DFT results

MoO8V3 (space group Cm, No. 8)
functional: r2SCAN meta-GGA
unit cell volume: 284.3 Å³
number of formula units Z: 2
volume per atom: 11.85 Å³

Au2F4O2Ru (space group C2/m, No. 12)
functional: DFT-LDA
unit cell volume (Z = 2): 268.0 Å³

Li2O (space group Fm-3m, No. 225)
functional: DFT (PBEsol)
unit cell volume (12 atoms): 100.4 Å³
volume per atom: 8.364 Å³

N4NbTi3 (space group P4/mmm, No. 123)
functional: GFN1-xTB (tight binding)
unit cell volume (8 atoms): 68.41 Å³
volume per atom: 8.552 Å³

AlNbTa (space group P6_3/mmc, No. 194)
functional: mBEEF
unit cell volume (6 atoms): 99.87 Å³
volume per atom: 16.65 Å³

Cl2Pb2S2Sn (space group C2/m, No. 12)
functional: r²SCAN+rVV10
unit cell volume: 406.6 Å³
number of atoms in the cell: 14

tetragonal As2BaNi2
functional: DFT (PBE)
unit cell volume: 203.5 Å³
number of formula units Z: 2

rock salt NY
functional: vdW-DF
unit cell volume (8 atoms): 121.4 Å³

Co2GeSi2W (space group P4mm, No. 99)
functional: DFT-LDA
unit cell volume: 70.99 Å³
number of atoms in the cell: 6

As3Mo2 (space group C2/m, No. 12)
functional: rSCAN
unit cell volume (Z = 4): 348.3 Å³

HfMoN2 (space group P-6m2)
functional: r2SCAN meta-GGA
unit cell volume (Z = 1): 50.38 Å³

BGa3In2P6 (space group Pmm2, No. 25)
functional: PET-MAD-S 1.6 (machine-learned potential)
unit cell volume: 243.5 Å³
number of formula units Z: 1
volume per atom: 20.29 Å³

CdS3Sn (space group R-3, No. 148)
functional: MACE-MPA-0+D3(BJ) (machine-learned potential)
unit cell volume (hexagonal axes): 653.4 Å³
number of formula units Z: 6

Br6CeHg (space group P-31m, No. 162)
functional: r²SCAN+rVV10
unit cell volume: 267.8 Å³
number of atoms in the cell: 8

AgPbF6 (space group P-1)
functional: DFT (PBEsol)
remark: doubtful
unit cell volume: 136.8 Å³
number of formula units Z: 1
volume per atom: 17.10 Å³

Mg4IrAgGe2 (space group P-6m2)
functional: DFT (PBEsol)
unit cell volume: 143.9 Å³
number of formula units Z: 1

CTa2Te2 (space group P-3m1, No. 164)
functional: r2SCAN meta-GGA
unit cell volume (5 atoms): 102.3 Å³

Ge2O5Sr (space group Cmce, No. 64)
functional: r2SCAN meta-GGA
unit cell volume: 731.5 Å³
number of atoms in the cell: 64
volume per atom: 11.43 Å³

As4Ga4InP (space group R3m, No. 160)
functional: PET-OMat-S+D3(BJ) (machine-learned potential)
unit cell volume (hexagonal axes, 30 atoms): 704.0 Å³

PaRhZn (space group P-6m2, No. 187)
functional: r2SCAN meta-GGA
unit cell volume (Z = 1): 54.99 Å³

WPt5 (space group R32)
functional: EAM (force field)
unit cell volume (hexagonal axes): 282.1 Å³
number of formula units Z: 3

NiTi4Zn (space group P4/mmm, No. 123)
functional: r²SCAN+rVV10
unit cell volume (Z = 1): 90.75 Å³

Fe2O8P2Rb (space group I-4, No. 82)
functional: r2SCAN meta-GGA
unit cell volume (52 atoms): 953.7 Å³
volume per atom: 18.34 Å³

HSi3Zr5 (space group P6_3/mcm, No. 193)
functional: r2SCAN meta-GGA
unit cell volume (Z = 2): 307.4 Å³
volume per atom: 17.08 Å³

AgGaNiSc (space group P-6m2, No. 187)
functional: PET-OMat-S (machine-learned potential)
unit cell volume (8 atoms): 133.8 Å³

BaIn5Ir2 (space group Immm, No. 71)
functional: DFT (PBEsol)
unit cell volume (16 atoms): 373.9 Å³
volume per atom: 23.37 Å³

Cs2LaO6Ru (space group I4/mmm, No. 139)
functional: N12
unit cell volume: 318.9 Å³
number of atoms in the cell: 20
volume per atom: 15.95 Å³

NbRh (space group Cmmm, No. 65)
functional: SOGGA
unit cell volume (8 atoms): 122.1 Å³

Mo2S3Se (space group Pmn21)
functional: GFN1-xTB (tight binding)
remark: doubtful: it relaxed to a cell whose proportions differ from the given one's by over 8%
unit cell volume: 221.7 Å³
number of atoms in the cell: 12

AuSe2Y (space group Pnma, No. 62)
functional: r²SCAN+rVV10
unit cell volume (16 atoms): 422.9 Å³

Hg4SSe2Te (space group P3m1)
functional: Stillinger-Weber (force field)
unit cell volume (8 atoms): 228.6 Å³

Cu4Sc3Si4 (space group Immm, No. 71)
functional: DFT (PBEsol)
unit cell volume: 323.0 Å³
number of formula units Z: 2